First-principles data

WC predicts that TlSbF4 [C2, No. 5] has a calculated band gap Eg of 4.3 eV.
LDA predicts that Ti8Ir3Cu5 [P4mm] has a calculated band gap Eg of 0.0 eV.